DFT results

cubic Ba2TiNbO6 (Fm-3m) was studied in AM05, where its unit cell volume (40 atoms) equals 526.0 Å³.
tetragonal Ta4Nb7Mo (I4/mmm) was studied in BEEF-vdW, where its unit cell volume (Z = 2) equals 431.7 Å³ and its volume per atom equals 17.99 Å³.
orthorhombic SnNb5S12 (Pmma) was studied in r2SCAN+rVV10, where its unit cell volume equals 725.4 Å³ and its number of atoms in the cell equals 36.
orthorhombic Zn3PAs (Cmme) was studied in MACE-MPA-0 (machine-learned potential), where its volume of the conventional unit cell equals 395.9 Å³ and its number of formula units Z equals 4.
rock-salt NaBr (Fm-3m) was studied in r2SCAN, where its unit cell volume equals 207.7 Å³, its number of formula units Z equals 4 and its volume per atom equals 25.96 Å³.
trigonal B4P3As (P3m1) was studied in HSE06, where its unit-cell volume equals 96.27 Å³ and its number of formula units Z equals 1.
tetragonal Ge8S3Se4Te (P4/mmm) was studied in PET-OMat-S (machine-learned potential), where its unit-cell volume equals 359.2 Å³ and its number of atoms in the cell equals 16.
monoclinic Ga2In8As3PSb6 (Pm) was studied in r2SCAN, where its conventional cell volume equals 619.7 Å³ and its number of atoms in the cell equals 20.
AlB2-type vanadium diboride (P6/mmm) was studied in PBEsol, where its unit cell volume (Z = 1) equals 22.99 Å³.
Within revTPSS, Mn5Si3-type Y5Si3 is found to have a unit-cell volume (Z = 2) of 388.8 Å³.
NbWGe (P4/nmm) was studied in PBEsol, where its unit-cell volume equals 97.41 Å³ and its number of formula units Z equals 2.
Within HSE12s, orthorhombic TaAu (Cmcm) is found to have a cell volume V (Z = 4) of 139.4 Å³ and a volume per atom of 17.42 Å³.